Simulation summary

Q: What does HSE give for a B atom occupying a Si lattice site neighboring a Zr atom occupying a Si lattice site in alpha-quartz silica (space group #154) (remark: shallow levels aren't counted)?
A: The lowest stable charge state is -1 e.

Q: What does HSE give for a Sc atom occupying a Hf lattice site neighboring a Sc atom occupying a Hf lattice site in HZO (HfZrO4) (space group #7) (chemically ordered alloy) (remark: shallow levels aren't counted)?
A: The lowest stable charge state is -2 e.

Q: What does HSE give for a Cu atom occupying a Zn lattice site neighboring the Zn self-interstitial in zinc oxide (ZnO) (remark: shallow levels aren't counted)?
A: The lowest stable charge state is 1 e.

Q: What does HSE give for an O atom occupying a F lattice site in cubic calcium fluoride (CaF2) (space group #225) (remark: shallow levels aren't counted)?
A: The lowest stable charge state is -1 e.